DFT results

orthorhombic ZnK₂Te₂ in Ibam, no. 72 by r2SCAN+rVV10, harmonic, at constant volume -> harmonic heat capacity at 298 K by r2SCAN 122.0 J/(mol K)
YBiTe3 in R3m by r2SCAN+rVV10 -> isochoric heat capacity (50 K) 69.0 J/(mol K), isochoric heat capacity (100 K) 104.0 J/(mol K), isochoric heat capacity (200 K) 119.0 J/(mol K), isochoric heat capacity (298 K) 122.0 J/(mol K), isochoric heat capacity (600 K) 124.0 J/(mol K), isochoric heat capacity (1000 K) 124.5 J/(mol K)
Li4Al4SiGe3 in P-43m by DFT-PBEsol -> mean linear thermal expansion coefficient at 300 K 12.80 10⁻⁶/K, mean Grüneisen parameter at 300 K 1.163, heat capacity at constant pressure at 300 K 263.2 J/(mol K), entropy at 298.15 K 281.0 J/(mol K)
monoclinic ZnCaP in C2/m, no. 12 by DFT-r2SCAN -> isochoric heat capacity (50 K) 16.8 J/(mol K), isochoric heat capacity (100 K) 43.2 J/(mol K), isochoric heat capacity (200 K) 63.9 J/(mol K), isochoric heat capacity (298 K) 69.6 J/(mol K), isochoric heat capacity (600 K) 73.5 J/(mol K), isochoric heat capacity (1000 K) 74.4 J/(mol K)
tetragonal CuYCa in I4mm, no. 107 by DFT-r2SCAN -> energy above hull 107 meV/atom, cohesive energy 3.42 eV/atom, states at Fermi level 0.73 per eV per atom, unenhanced Sommerfeld coefficient 5.13 mJ/(mol K²), density 3.96 g/cm³
orthorhombic Ga₂ZrHf in Amm2, no. 38 by DFT-r2SCAN -> energy above hull 1 meV/atom, cohesive energy 5.10 eV/atom, states at Fermi level 0.50 per eV per atom, unenhanced Sommerfeld coefficient 4.68 mJ/(mol K²), density 9.01 g/cm³, formation energy with spin-orbit coupling -0.663 eV/atom
orthorhombic NiCo₃Ir in Imm2, no. 44, +1% biaxial strain in the (010) plane by PBEsol+DMFT -> electronic heat capacity coefficient γ 55.55 mJ/(mol K²)
C15 Fe₂Hf in Fd3̄m, no. 227 by PBEsol+DMFT -> electronic heat capacity coefficient γ 34.53 mJ/(mol K²)
tetragonal V₂Ba₃O₇ in I4/mmm, no. 139 by PBEsol+DMFT -> electronic heat capacity coefficient γ 24.17 mJ/(mol K²)
L12 TiAl3 in Pm-3m, -0.75% biaxial strain in the (001) plane by PBEsol+DMFT -> electronic heat capacity coefficient γ 5.804 mJ/(mol K²)
ReCoSi in P-62m by PBEsol+DMFT -> electronic heat capacity coefficient γ 6.498 mJ/(mol K²)
monoclinic CoZr₂As in P2₁/m, no. 11 by DFT-r2SCAN -> energy above hull 22 meV/atom, cohesive energy 5.57 eV/atom, states at Fermi level 0.59 per eV per atom, unenhanced Sommerfeld coefficient 5.60 mJ/(mol K²), density 7.41 g/cm³
Ti4C3P in P63/mmc by DFT-r2SCAN -> energy above hull 2 meV/atom, cohesive energy 6.68 eV/atom, states at Fermi level 0.31 per eV per atom, unenhanced Sommerfeld coefficient 5.76 mJ/(mol K²), density 4.73 g/cm³
amorphous indium-tellurium (19 at.% In and 81 at.% Te) by r2SCAN+rVV10 (remark: a learned potential made the glass) -> vibrational entropy at 300 K 6.10 k_B per atom, zero-point energy 16.9 meV/atom
CrMn2AsN in I-42m by DFT-r2SCAN -> energy above hull 105 meV/atom, cohesive energy 3.98 eV/atom, states at Fermi level 0.32 per eV per atom, unenhanced Sommerfeld coefficient 3.80 mJ/(mol K²), density 6.25 g/cm³
tetragonal In₃CoY₄ in P4/mmm, no. 123 by DFT-r2SCAN -> energy above hull 16 meV/atom, cohesive energy 4.06 eV/atom, states at Fermi level 0.36 per eV per atom, unenhanced Sommerfeld coefficient 6.80 mJ/(mol K²), density 6.35 g/cm³
cubic Mg₂₃Y₆ in Fm3̄m, no. 225 by DFT-r2SCAN -> energy above hull 13 meV/atom, cohesive energy 2.28 eV/atom, states at Fermi level 0.59 per eV per atom, unenhanced Sommerfeld coefficient 40.3 mJ/(mol K²), density 2.52 g/cm³
hexagonal In₃Ni₂La in P6/mmm, no. 191 by DFT-r2SCAN -> energy above hull 49 meV/atom, cohesive energy 3.80 eV/atom, states at Fermi level 0.39 per eV per atom, unenhanced Sommerfeld coefficient 5.52 mJ/(mol K²), density 8.21 g/cm³
orthorhombic BeCdO₂ in Pna2₁, no. 33 by DFT-r2SCAN -> vibrational entropy (50 K) 6.8 J/(mol K), vibrational entropy (100 K) 20.0 J/(mol K), vibrational entropy (200 K) 46.4 J/(mol K), vibrational entropy (298 K) 70.4 J/(mol K), vibrational entropy (600 K) 127.2 J/(mol K), vibrational entropy (1000 K) 174.8 J/(mol K)
AuCd-type PtNb by PBEsol+DMFT -> electronic heat capacity coefficient γ 3.994 mJ/(mol K²)
Eu4Ir8As7 in P21/m by DFT-r2SCAN -> energy above hull 0.0 meV/atom, cohesive energy 5.30 eV/atom, states at Fermi level 0.60 per eV per atom, unenhanced Sommerfeld coefficient 27.0 mJ/(mol K²), density 12.26 g/cm³, formation energy with spin-orbit coupling -0.774 eV/atom
orthorhombic ZnAg₂Y in Cmcm, no. 63 by DFT-r2SCAN -> energy above hull 86 meV/atom, cohesive energy 3.08 eV/atom, states at Fermi level 0.61 per eV per atom, unenhanced Sommerfeld coefficient 5.76 mJ/(mol K²), density 7.58 g/cm³
orthorhombic Fe₂LaC₂ in Fddd, no. 70 by DFT-r2SCAN -> energy above hull 152 meV/atom, cohesive energy 5.74 eV/atom, states at Fermi level 0.41 per eV per atom, unenhanced Sommerfeld coefficient 4.80 mJ/(mol K²), density 7.55 g/cm³
trigonal MnNiZnF₆ in P3̄1c, no. 163 by r2SCAN+U -> isochoric heat capacity (50 K) 30.6 J/(mol K), isochoric heat capacity (100 K) 90.9 J/(mol K), isochoric heat capacity (200 K) 164.7 J/(mol K), isochoric heat capacity (298 K) 193.5 J/(mol K), isochoric heat capacity (600 K) 216.0 J/(mol K), isochoric heat capacity (1000 K) 221.4 J/(mol K)